| Crystal | Method | Ev(TiPtGe) - Ev(NaMgAs) [eV] | Ec(TiPtGe) - Ec(NaMgAs) [eV] |
|---|---|---|---|
| F-43m TiPtGe(100) on P4/nmm NaMgAs(001) | r²SCAN+rVV10 with HSE06 band edges | 1.33 | 1.07 |